Computed values

## MnBiSbO6 in P312
PET-OMat-S (machine-learned potential) results
remark: doubtful: the cell and its end members may not have kept one structure
mixing energy relative to MnSb₂O₆ and MnBi₂O₆ in the P-31m structure: 7.118 meV/atom